Task: estimate the r²SCAN result for SrWN3 in No. 12.
Answer: unit-cell volume (20 atoms) 303.6 Å³

Q: What does r²SCAN give for RbRhF4 in No. 15?
A: The unit-cell volume (Z = 4) is 360.5 Å³.

Q: What does GGA-PBEsol give for Sc2TiN3 in No. 71?
A: The unit-cell volume (Z = 2) is 124.8 Å³ and the volume per atom is 10.40 Å³.

Q: What does SevenNet-0 (machine-learned potential) give for Zr5VC6 in No. 12?
A: The unit-cell volume is 302.6 Å³, the number of formula units Z is 2 and the volume per atom is 12.61 Å³.

Task: estimate the r²SCAN result for NbRh3In2 in No. 123.
Answer: unit-cell volume (6 atoms) 97.26 Å³ and volume per atom 16.21 Å³

Q: What does r²SCAN give for CrFe2Ru in No. 119 (remark: doubtful)?
A: The unit-cell volume is 103.4 Å³ and the number of atoms in the cell is 8.

Q: What does SOGGA11 give for strontium hafnate in No. 148?
A: The unit-cell volume (hexagonal axes, 30 atoms) is 466.8 Å³ and the volume per atom is 15.56 Å³.

Task: estimate the GGA-PBE result for Al4Sb3Bi in No. 115.
Answer: unit-cell volume 247.7 Å³, number of formula units Z 1 and volume per atom 30.96 Å³

Q: What does r²SCAN give for MgRuIr2 in P4/mmm?
A: The unit-cell volume is 58.08 Å³ and the number of formula units Z is 1.

Q: What does PBE+D3(BJ) give for ZrSSe in No. 156?
A: The unit-cell volume is 69.25 Å³ and the number of formula units Z is 1.

Q: What does GGA-PBEsol give for Zr36SiO36 in No. 8?
A: The unit-cell volume is 1857 Å³ and the number of atoms in the cell is 146.

Task: estimate the HSE result for ZrRhPtPd in No. 47.
Answer: unit-cell volume (Z = 1) 62.48 Å³ and volume per atom 15.62 Å³

Task: estimate the r²SCAN result for Zr3Ni in No. 121.
Answer: unit-cell volume (32 atoms) 628.8 Å³

Q: What does r2SCAN+D3(BJ) give for ZrPtS3Se in No. 8?
A: The unit-cell volume (24 atoms) is 502.7 Å³.

Task: estimate the r²SCAN result for indium in No. 64.
Answer: unit-cell volume (8 atoms) 231.0 Å³

Task: estimate the GGA-PBEsol result for Te in Pm-3m.
Answer: unit-cell volume 31.08 Å³, number of atoms in the cell 1 and volume per atom 31.08 Å³